First-principles data

Within r²SCAN+rVV10 shifted to the HSE06 gap, triclinic C17H14N2O2 in P-1, No. 2 is found to have a static refractive index n(0) of 1.81, a clamped-ion dielectric permittivity ε(∞) of 3.27, a refractive index n (λ = 589 nm) of 1.87, a long-wavelength Δn of 0.281, a double refraction for 589 nm light of 0.312 and a reciprocal dispersive power of 17.

orthorhombic CsMg3ZnAs3 in Pmm2, No. 25 was studied in r²SCAN+rVV10 shifted to the HSE06 gap, where its static refractive index n(0) equals 2.76, its clamped-ion dielectric permittivity ε(∞) equals 7.59, its refractive index n (λ = 589 nm) equals 3.12, its long-wavelength Δn equals 0.069, its double refraction for 589 nm light equals 0.071 and its direct absorption onset at α = 1 μm⁻¹ equals 1.89 eV.

Within r²SCAN+rVV10 shifted to the HSE06 gap, rhombohedral K4La3PrSe8 in R-3m, No. 166 is found to have a static refractive index n(0) of 2.26, a clamped-ion dielectric permittivity ε(∞) of 5.12, a refractive index n (λ = 589 nm) of 2.41, a long-wavelength Δn of 0.133, a double refraction for 589 nm light of 0.179 and a reciprocal dispersive power of 10.

Within r²SCAN+rVV10 shifted to the HSE06 gap, monoclinic C2H8N10O2 in P21/c, No. 14 is found to have a static refractive index n(0) of 1.80, a clamped-ion dielectric permittivity ε(∞) of 3.26, a refractive index n (λ = 589 nm) of 1.85, a long-wavelength Δn of 0.424, a double refraction for 589 nm light of 0.473 and a reciprocal dispersive power of 22.

tetragonal Cs2AgCuF6 in I4/mmm, No. 139 was studied in r²SCAN shifted to the HSE06 gap, where its static refractive index n(0) equals 2.23, its clamped-ion dielectric permittivity ε(∞) equals 4.98, its refractive index n (λ = 589 nm) equals 4.81, its direct absorption onset at α = 1 μm⁻¹ equals 2.00 eV, its theoretical blueshift of the absorption onset from the bandgap equals 0.33 eV and its direct absorption onset at α = 10 μm⁻¹ equals 2.07 eV.

CsSb2F7 in C2/c was studied in r²SCAN shifted to the HSE06 gap, where its static refractive index n(0) equals 1.61, its clamped-ion dielectric permittivity ε(∞) equals 2.59, its refractive index n (λ = 589 nm) equals 1.63, its long-wavelength Δn equals 0.081, its double refraction for 589 nm light equals 0.089 and its reciprocal dispersive power equals 39.

hexagonal K3Mo2O7Br in P63/mmc, No. 194 was studied in r²SCAN shifted to the HSE06 gap, where its static refractive index n(0) equals 1.84, its clamped-ion dielectric permittivity ε(∞) equals 3.38, its refractive index n (λ = 589 nm) equals 1.88, its long-wavelength Δn equals 0.084, its double refraction for 589 nm light equals 0.091 and its reciprocal dispersive power equals 29.

ye'elimite (calcium sulfoaluminate) in I-43m, No. 217 was studied in r²SCAN shifted to the HSE06 gap, where its static refractive index n(0) equals 1.59, its clamped-ion dielectric permittivity ε(∞) equals 2.52, its refractive index n (λ = 589 nm) equals 1.60, its reciprocal dispersive power equals 64, its direct absorption onset at α = 1 μm⁻¹ equals 7.17 eV and its theoretical blueshift of the absorption onset from the bandgap equals 0.71 eV. As measured, Ca4Al6O12(SO4) (phase not stated) has a refractive index of 1.568 (at 589 nm, only one index listed).